Computed values

Q: What does PET-OMAD-S (machine-learned potential) give for Sr4Cl7F (space group P-43m, #215) (remark: doubtful: the cell and its end members may not have kept one structure)?
A: The energy of mixing from SrF2 and SrCl2 in the Fm-3m structure is 59.79 meV/atom.